Calculated properties

* C_Ge or C_Si substitutional defect at the NiSi₀.₅Ge₀.₅(010)/Si₀.₅Ge₀.₅(001) interface, 1.62 x 10^14 cm^-2: DFT-r2SCAN (remark: another sort of site lies lower; an idealized interface; this method failed its lab check) segregation energy from bulk Si₀.₅Ge₀.₅ -0.82 eV, segregation energy from bulk NiSi₀.₅Ge₀.₅ -1.64 eV, impurity transfer energy from bulk Si₀.₅Ge₀.₅ to bulk NiSi₀.₅Ge₀.₅ 0.82 eV, change in n-type Schottky barrier height (doped − undoped) -0.02 eV
* F as an interstitial at the interface of Ti(0001) on 4H-SiC(0001), 0.76×10¹⁴ per cm²: DFT-r2SCAN (remark: the contact is strongly strained; the reference site may not be converged; an idealized interface; this method failed its lab check on Si and Ge) interface segregation energy relative to bulk 4H-SiC -5.11 eV, impurity energy at the interface relative to the Ti interior -0.17 eV
* B substituting for Si at the β-Si₃N₄/Si(111) interface, 1.95 x 10^14 cm^-2: DFT-r2SCAN (remark: another sort of site lies lower; a nearly equal site gives another shift; an idealized interface; this method failed its lab check) impurity energy at the interface relative to the Si interior -0.13 eV, segregation energy from bulk β-Si₃N₄ -2.08 eV, difference in impurity formation energy, bulk beta-Si₃N₄ minus bulk Si 1.95 eV
* Si₀.₅Ge₀.₅/Ge(001) interface containing F interstitials, 1.55 x 10^14 cm^-2: DFT-r2SCAN (remark: the alloy is an ordered stand-in) impurity energy at the interface relative to the Ge interior -0.26 eV, segregation energy from bulk Si₀.₅Ge₀.₅ -0.11 eV, partition energy in Si₀.₅Ge₀.₅ relative to Ge -0.15 eV
* interfacial F interstitial, NiGe(001) on Ge(001), 1.03 x 10^14 cm^-2: DFT-HSE06 (remark: another sort of site lies lower; the contact is strongly strained; an idealized interface; the same calculation in r2SCAN failed its lab check) impurity energy at the interface relative to the Ge interior -1.81 eV, segregation energy from bulk NiGe -3.03 eV, partition energy in NiGe relative to Ge 1.22 eV
* platinum contact on GaAs, Pt(001)/GaAs(001), with tin on the gallium site at the interface, 1.56 x 10^14 cm^-2: DFT-HSE06 (remark: the reference site may not be converged; a lone dopant may differ; an idealized interface; the same calculation in r2SCAN failed its lab check on Si and Ge) segregation energy from bulk GaAs -1.50 eV
* substitutional In impurity (Al or Ga site) at the AlAs/GaAs(001) interface, 1.56 x 10^14 cm^-2: DFT-HSE06 segregation energy from bulk GaAs -0.05 eV, segregation energy from bulk AlAs 0.02 eV, impurity transfer energy from bulk GaAs to bulk AlAs -0.07 eV, change in the band offsets of AlAs relative to GaAs 0.01 eV
* Si₀.₇₅Ge₀.₂₅/Si(001) heterostructure with an interfacial Ge or Si atom replaced by Zn, 1.69 x 10^14 cm^-2: DFT-r2SCAN (remark: the alloy is an ordered stand-in) impurity energy at the interface relative to the Si interior -0.24 eV, segregation energy from bulk Si₀.₇₅Ge₀.₂₅ 0.04 eV, partition energy in Si₀.₇₅Ge₀.₂₅ relative to Si -0.28 eV